First-principles data

- Ni$_{5}$Mg$_{3}$O$_{8}$ (R-3m, rhombohedral), at a temperature of 300 K: r²SCAN+U lattice thermal conductivity (a) 22 W/(m K), lattice thermal conductivity (b) 22 W/(m K), lattice thermal conductivity (c) 22 W/(m K)